Simulation summary

Compound & Symmetry & Case & Method & Remark & Result \\
\hline
RhNaSe2 & No. 166 & on the lattice of NaRhS2 & r²SCAN & - & lowest zone-centre optic mode frequency (negative when imaginary) 182.1 cm^-1 \\
Sr3Ca5Mn3Fe5O24 & P1 & - & r2SCAN+U & metallic, and in good metals electrons carry most of the heat & B/G 1.99; compressional wave velocity 7.60 km/s; shear-wave speed cs 4.17 km/s; average sound velocity 4.65 km/s; Debye temperature θD 625 K; minimum lattice thermal conductivity 1.8 W m-1 K-1 \\